Calculated properties

CrFe2PtN in P4/mmm by r²SCAN => intraband plasma frequency 3.38 eV, square root of the mean-square Fermi velocity 3.31 ×10⁵ m/s, product of resistivity and mean free path 16.2 ×10⁻¹⁶ Ω m², lowest plasma frequency ωp 2.98 eV, largest principal value of ωp 3.56 eV, resistivity × MFP along the best axis 15.5 ×10⁻¹⁶ Ω m²
Nb9O21(PO4) in C2 by r²SCAN => compression modulus 169 GPa
AgB2O4 in I-42d by r²SCAN => electron effective mass for density of states calculations 10 m0, electron effective density of states (Nc) at 300 K 8e+20 cm^-3, spacing of the two lowest conduction bands in the spin channel of the CBM 0.12 eV, exchange splitting between the conduction band minima of the two spin channels 0.02 eV, hole eff. mass 4.7 m0, hole density-of-states effective mass 3.8 m0
Dy2AlGe2 in P4/mbm by r²SCAN => Vzz at the Al nucleus -1.28 ×10²¹ V/m², η of the EFG at Al 0.00, Al quadrupolar coupling magnitude 4.53 MHz, highest-frequency Al NQR line 1.36 MHz, Vzz at the Ge nucleus -10.7 ×10²¹ V/m², η of the EFG at Ge 0.42